1. Y3SiC [Cmcm]: DFT-r2SCAN net magnetic moment 0.25 μB per atom
2. Ge3Ti5 [No. 193]: vdW-DF-cx net magnetic moment 0.00 μB per atom
3. CoIn2Pr [No. 65]: DFT-r2SCAN (remark: 4f moments left out) net magnetic moment 0.00 μB per atom
4. Fe5O16P4 [No. 2]: r2SCAN+U net magnetic moment 0.00 μB per atom
5. Au3Ti [No. 221]: DFT-HSE06 net magnetic moment 0.59 μB per atom
6. Cl4FNp2O2 [No. 12]: r2SCAN+U net magnetic moment 0.56 μB per atom
7. Co2Fe7 [No. 164]: DFT-r2SCAN net magnetic moment 2.45 μB per atom
8. N4NaTaW [No. 62]: DFT-r2SCAN net magnetic moment 0.00 μB per atom